Calculated properties

Compound, Functional, Temperature derivative of the conduction band minimum energy at room temperature without thermal expansion [meV/K], ZPR_c at fixed lattice constants [meV], CB edge energy shift ΔE_c at room temperature excluding lattice expansion [meV]
α-PbO2-type magnesium difluoride, r2SCAN meta-GGA, -0.47, -284, -355